Calculated properties

Q: What does PBEsol give for ZrTiN2 (zirconium titanium nitride) in R-3m?
A: The unit cell volume (hexagonal axes) is 126.6 Å³ and the number of formula units Z is 3.

Q: What does rev-vdW-DF2 give for Bi4Sb2S9 in Cm?
A: The volume of the unit cell (Z = 2) is 765.6 Å³.